DFT results

At the DFT-r2SCAN level, Y5NbZn6 in Immm shows a unit-cell volume (Z = 2) of 506.5 Å³.
At the DFT-r2SCAN level, petedunnite (CaZnSi2O6) in #15 shows a unit-cell volume of 444.0 Å³ and a number of atoms in the cell of 40.